First-principles data

Task: estimate the r2SCAN+rVV10 result for Mg3In4Se9 (space group C2).
Answer: total spin moment per formula unit 0.00 μB

Q: What does PBE+D3 give for Ti₂Na₂Sb₂O (space group No. 139) (remark: in its own antiferromagnetic order)?
A: The total spin moment per formula unit is 0.00 μB.

Task: estimate the r²SCAN result for GaInSiS₄ (space group No. 82).
Answer: total spin moment per formula unit 0.00 μB

Q: What does r²SCAN give for Sr₂OTe (space group No. 63)?
A: The total spin moment per formula unit is 0.00 μB.